DFT results

Compound; Space group; Case; Method; Remark; Result; experimental value
Hf4 Rh1 Ru3; I4/mmm; -; DFT-r2SCAN; -; "reflectance at 450 nm 42 %; reflectance at 550 nm 44 %; reflectance at 633 nm 49 %; reflectance at 650 nm 50 %"; -
C1 Mn1 Pd1 Y2; P4/mmm; -; DFT-r2SCAN; -; "orbital-resolved DOS at EF for Y 4d (eV⁻¹ per Y atom) 0.65; orbital-resolved DOS at EF for Mn 3d (eV⁻¹ per Mn atom) 0.43; orbital-resolved DOS at EF for Pd 4d (eV⁻¹ per Pd atom) 0.14; orbital-resolved DOS at EF for C 2p (eV⁻¹ per C atom) 0.16"; -
Ti4CoGe3; I4/mcm; (101) surface, 4.4 Å film; HISS; -; workfunction 4.23 eV; -
TiRhIrIn; I-4m2; -; DFT-r2SCAN; -; interband ε2 averaged over 800–2500 nm 14; -
Hf3Ga2Sb; Pbcm; (100) surface, ending in Sb over Hf; DFT-r2SCAN; -; outward relaxation of surface Sb atoms relative to the slab center 0.14 angstrom; -
Ba6 Ga2 O10; I4/m; temperature: 300; DFT-r2SCAN; -; lattice contribution to the c-axis thermal conductivity at 300 K from Boltzmann transport theory at the r2SCAN level 1.54 W/(m·K); -
Ba3 O6 Rh1 Sc1; R-3c; -; DFT-r2SCAN; -; highest polar LO phonon frequency 597 cm-1; -
In7 Sn2; P-31m; -; DFT-r2SCAN; -; net magnetic moment μ 0.00 μB/atom; -
Mn3 Na2 O6 Si1; P-31m; transition: Néel; HSE06 fit to orders; -; θCW (HSE06, fit to magnetic configurations) -1646 K; -
WO3; Im-3; -; DFT-r2SCAN; has imaginary modes; "electronic contribution to the dielectric constant 7.99; index of refraction 2.83; birefringence δ 0.000; normal-incidence reflectance below the band gap 0.228; αel 8.73 Å³ per formula unit; highest polar LO phonon frequency 913 cm-1"; WO3 (P21/c): electronic permittivity 5 (300 K), refractive index 2.5 (single crystal, 298 K, mean of principal indices, modified Chaulnes method), size of the birefringence 0.42 (single crystal, 298 K, maximum birefringence, modified Chaulnes method)
Ge1 In1 Te3; P-31m; n-type carriers; r2SCAN + spin-orbit coupling; The undoped crystal's own electrons and holes change the coefficient by 10 μV/K or more up to 10¹⁸ per cm³ at 600 K and up to 10¹⁹ at 900 K, and the second set's often at heavier doping and lower temperature too. Those values hang on the gap, and on giving electrons and holes the same relaxation time. r2SCAN usually makes a gap too narrow. HSE06 gives these bands a gap of 0.78 eV; "thermoelectric power at 300 K and a carrier density of 1e+18 cm⁻³ -454 μV/K; thermoelectric power at 300 K and a carrier density of 1e+19 cm⁻³ -270 μV/K; thermoelectric power at 300 K and a carrier density of 1e+20 cm⁻³ -123 μV/K; thermoelectric power at 300 K and a carrier density of 1e+21 cm⁻³ -31 μV/K"; -
(1 3 0) Si3 Y2 Zn1 surface; Fddd; -; DFT-r2SCAN; -; workfunction 4.11 eV; -